Calculated properties

Compound; Symmetry; System; Method; Remark; Result; expt.
non-crystalline 52.7Al2O3·47.3HfO2; -; -; r2SCAN+rVV10; a learned potential made the glass; "volumetric mass density 5.582 g/cm^3; elastic modulus (E) 157.352 GPa; average cation coordination number 5.150; mean nearest-neighbour bond distance 1.924 Å; E_form -3.387 eV per atom"; -
AuMgLi4; No. 156; -; r²SCAN; -; "ρ_calc 3.98 g/cm^3; formation energy with respect to competing phases 30 meV atom⁻¹; atomization energy per atom 2.17 eV per atom; N(EF) 0.41 per eV per atom"; -
Ag2TiBF11; No. 81; -; r2SCAN+rVV10; -; "ρ_calc 4.00 g/cm^3; formation energy with respect to competing phases 44 meV atom⁻¹; atomization energy per atom 4.33 eV per atom"; -
F; No. 166; -; HSE06+D3; doubtful: the pseudopotential, basis or grid may have caused an error; ρ_calc 1.997 g/cm^3; F2 (solid): density = 1.9 g/cm³
Ga3Te2S2; No. 12; -; r2SCAN+rVV10; -; "ρ_calc 5.64 g/cm^3; formation energy with respect to competing phases 239 meV atom⁻¹; atomization energy per atom 3.25 eV per atom; N(EF) 0.26 per eV per atom"; -
Y3MnNi8; R3m; -; r²SCAN; -; "ρ_calc 7.63 g/cm^3; formation energy with respect to competing phases 14 meV atom⁻¹; atomization energy per atom 4.74 eV per atom; N(EF) 0.57 per eV per atom"; -
Rb2I3BrF2; Cmcm; Amm2 order with 50% unlike pairs; HSE; -; "ρ_calc 3.914 g/cm^3; ⟨dNN⟩ 2.564 Å; a-axis lattice constant 8.516 Å; unit-cell edge length b 15.84 Å; c-axis length 8.421 Å"; -
Ni2PaDyB8; No. 26; -; r²SCAN; -; "ρ_calc 8.50 g/cm^3; formation energy with respect to competing phases 86 meV atom⁻¹; N(EF) 0.49 per eV per atom"; -
Be3HgO4; No. 4; -; r2SCAN+rVV10; -; "ρ_calc 6.51 g/cm^3; formation energy with respect to competing phases 87 meV atom⁻¹; atomization energy per atom 5.27 eV per atom"; -
PtCoSi4; No. 123; -; r²SCAN; -; "ρ_calc 7.199 g/cm^3; ⟨dNN⟩ 2.343 Å; a-axis lattice constant 3.821 Å; c-axis length 5.789 Å; avg. NN distance at the Pt site (8 neighbors) 2.484 Å"; -
KAu3Te2; P-3m1; -; r2SCAN+rVV10; -; "ρ_calc 7.86 g/cm^3; formation energy with respect to competing phases 75 meV atom⁻¹; atomization energy per atom 3.21 eV per atom"; -
Ru2V2Ti2TaZr; No. 115; -; r²SCAN; -; "ρ_calc 8.736 g/cm^3; ⟨dNN⟩ 2.725 Å; a-axis lattice constant 4.478 Å; c-axis length 6.369 Å; avg. NN distance at the Ta site (8 neighbors) 2.722 Å"; -
ZnBiO3; No. 146; -; r²SCAN; -; "ρ_calc 8.44 g/cm^3; formation energy with respect to competing phases 116 meV atom⁻¹; atomization energy per atom 3.65 eV per atom"; -
Hf6N5; No. 12; -; r²SCAN; -; "ρ_calc 13.68 g/cm^3; formation energy with respect to competing phases 37 meV atom⁻¹; atomization energy per atom 7.45 eV per atom; N(EF) 0.34 per eV per atom"; -
a-Ni59Ti25Nb9Zr7; -; -; r²SCAN; a learned potential made the glass; "volumetric mass density 7.568 g/cm^3; E_form -0.268 eV per atom"; -
Sr3CaV4O12; P2/m; -; r2SCAN+U; -; ρ_calc 5.11 g/cm^3; -